Simulation summary

At the r2SCAN level, an isolated Cu impurity in La9Ru4In5 (I4/mmm, tetragonal) (remark: it replaces Ru) shows a heat of solution at saturation of 0.22 eV and a change of volume of -3.8 Å³ per solute atom.
According to r2SCAN, an isolated Cu impurity in Nb5N6 (P63/mcm, hexagonal) (remark: it replaces Nb) has a heat of solution at saturation of 0.66 eV and a change of volume of -1.1 Å³ per solute atom.
According to r2SCAN, a dilute O_C center in VCr2C (Cmcm, orthorhombic) has a heat of solution at saturation of 3.84 eV and a change of volume of 0.7 Å³ per solute atom.
At the r2SCAN+rVV10 level, a dilute N_Se center in In4As3Se (I-42m, tetragonal) shows a heat of solution at saturation of -0.32 eV and a change of volume of -49.4 Å³ per solute atom.
According to r2SCAN, an isolated Te impurity in D019 WCo3 (remark: it replaces W) has a heat of solution at saturation of 1.95 eV and a change of volume of 4.0 Å³ per solute atom.
According to r2SCAN, a dilute Mg solute in orthorhombic MnCoSi (Pnma) (remark: it replaces Mn) has a heat of solution at saturation of 0.59 eV and a change of volume of 3.7 Å³ per solute atom.
According to r2SCAN, a dilute Ta solute in ThPtGa (P-62m) (remark: it replaces Th) has a heat of solution at saturation of 1.38 eV and a change of volume of -14.0 Å³ per solute atom.
At the r2SCAN level, an isolated Al impurity in MnB4 (Pnnm, orthorhombic) (remark: it replaces Mn) shows a heat of solution at saturation of 2.19 eV and a change of volume of 3.1 Å³ per solute atom.